With r²SCAN, we obtain for Ge4Ni3TiY2 (P-4m2) a density of states at the Fermi energy of 0.43 per eV per atom. With r²SCAN+rVV10, we obtain for AgMo6Te6 (C2/m) a density of states at the Fermi energy of 0.28 per eV per atom. Calculations on GaLa4Rh3 (Pmm2) with r²SCAN yield a density of states at the Fermi energy of 0.58 per eV per atom. With r²SCAN+rVV10, we obtain for SbSe2Y3 (Immm) a density of states at the Fermi energy of 0.42 per eV per atom. Calculations on Nb2TaTe8W (Imm2) with r²SCAN+rVV10 yield a density of states at the Fermi energy of 0.21 per eV per atom. With r²SCAN, we obtain for VGaAl (Cmmm) a density of states at the Fermi energy of 0.32 per eV per atom. With r²SCAN+rVV10, we obtain for Au2BaSb2 (P4/nmm) a density of states at the Fermi energy of 0.42 per eV per atom. Calculations on BaIn3Sr2 (P4/mmm) with r²SCAN yield a density of states at the Fermi energy of 0.60 per eV per atom. With r²SCAN, we obtain for HfMg4Y5 (P4/mmm) a density of states at the Fermi energy of 0.83 per eV per atom. With r²SCAN, we obtain for In4La3Si (I4/mcm) a density of states at the Fermi energy of 0.70 per eV per atom. With r²SCAN, we obtain for Ag8Zn3In2 (P2/m) a density of states at the Fermi energy of 0.30 per eV per atom. Calculations on CaCuLa (I4mm) with r²SCAN+rVV10 yield a density of states at the Fermi energy of 0.98 per eV per atom. With r²SCAN, we obtain for Cu2Sb2Sr (P4/nmm) a density of states at the Fermi energy of 0.30 per eV per atom. With r²SCAN+U, we obtain for Ca2FeMn3O12Sr2 (Pm) a density of states at the Fermi energy of 0.058 per eV per atom. With r²SCAN, we obtain for Sr4YMg5 (P4/mmm) a density of states at the Fermi energy of 0.84 per eV per atom. Calculations on Ti6RhSn2 (P-62m) with r²SCAN yield a density of states at the Fermi energy of 0.84 per eV per atom. With r²SCAN, we obtain for Al3PtY (P21/m) a density of states at the Fermi energy of 0.36 per eV per atom. Calculations on AlCo2GaRh4 (P4/mmm) with r²SCAN yield a density of states at the Fermi energy of 0.31 per eV per atom. Calculations on AuInPdPt (F-43m) with r²SCAN yield a density of states at the Fermi energy of 0.37 per eV per atom. Calculations on Os2B3 (P63/mmc) with r²SCAN yield a density of states at the Fermi energy of 0.16 per eV per atom. With r²SCAN, we obtain for CuTc4Ti5 (P4/mmm) a density of states at the Fermi energy of 0.83 per eV per atom. Calculations on Co3Fe5 (I4/mmm) with r²SCAN yield a density of states at the Fermi energy of 0.23 per eV per atom. Calculations on Ag14AuSn (Amm2) with r²SCAN yield a density of states at the Fermi energy of 0.31 per eV per atom. With r²SCAN, we obtain for Cu2ZnZr3 (P4/mmm) a density of states at the Fermi energy of 0.70 per eV per atom. With r²SCAN, we obtain for Au4Mg5Zn (P4/mmm) a density of states at the Fermi energy of 0.26 per eV per atom. With r²SCAN, we obtain for Ag4Ba2Ga3Sn (P-4m2) a density of states at the Fermi energy of 0.58 per eV per atom. Calculations on Ta4GaGe (P4/mcc) with r²SCAN yield a density of states at the Fermi energy of 0.47 per eV per atom. With r²SCAN, we obtain for Y8PtGa2 (C2/m) a density of states at the Fermi energy of 0.72 per eV per atom. Calculations on Al2Sc2Zr (Cmcm) with r²SCAN yield a density of states at the Fermi energy of 0.27 per eV per atom. Calculations on InLaNi4 (Cmmm) with r²SCAN yield a density of states at the Fermi energy of 0.51 per eV per atom. Calculations on YTi2Pd9 (P4/mmm) with r²SCAN yield a density of states at the Fermi energy of 0.14 per eV per atom. With r²SCAN, we obtain for Bi5MoZr10 (I422) a density of states at the Fermi energy of 0.81 per eV per atom.